NaAcSbH (space group No. 187), +2% axial strain along [0001] at fixed cross-section / rVV10 / lowest optical phonon at the zone centre (negative if imaginary): 57.21 cm⁻¹
Y2HfO5 (space group Cmcm), (001) surface, 16.1 Å film / r²SCAN / surface ionization energy: 4.55 eV
ZrPtPdMg (space group No. 216) / HSE / density of states within about 0.2 eV of the Fermi level: 0.490 states/eV per atom / mean Fermi velocity: 6.736 10⁵ m/s / shear modulus (Hill average): 38.90 GPa / Young's modulus (Hill average): 107.2 GPa / elastic constant C11: 175.0 GPa / elastic constant C12: 130.6 GPa
Au5Ag2Cu (space group No. 139), (100) surface plane, t_film = 8.0 Å / HISS / density of states within about 0.2 eV of the Fermi level: 0.238 states/eV per atom
Au3InBi2 (space group No. 139) / SevenNet-0 (machine-learned potential) / highest zone-centre vibration of the computed cell: 103.5 cm⁻¹
Rb2Ag2SeS (space group No. 38) / r²SCAN+rVV10 / volume: 33.3 Å³/atom
Nb2Te (space group No. 129), scheme: MBD-FI, parts: layers / HSE06+TS / exfoliation energy in HSE06+TS: 67.0 meV/Å²
Ti2Ni9Pd (space group No. 123) / r²SCAN / unscreened plasma energy of free electrons: 3.41 eV / least unscreened plasma energy over polarisations: 1.99 eV / lowest plasmon: 10.76 eV / plasmonic quality −ε1/ε2 at 633 nm: 0.11 / sunlight absorbed by an opaque piece: 34 % / daylight through a 10 nm film: 13 %